Computed values

- monoclinic thallium(I) trithiocarbonate (C2/c), (001) face, outermost layer S, subsurface Tl, from the bulk band edges: r2SCAN+rVV10 surface ionization energy 4.76 eV
- tetragonal EuRu2Si2 (I4/mmm): DFT-r2SCAN plasma frequency 3.06 eV, rms Fermi velocity 3.20 ×10⁵ m/s, resistivity times mean free path 19.1 ×10⁻¹⁶ Ω m², lowest plasma frequency 2.99 eV, highest plasma frequency 3.10 eV, resistivity times mean free path along best axis 18.8 ×10⁻¹⁶ Ω m²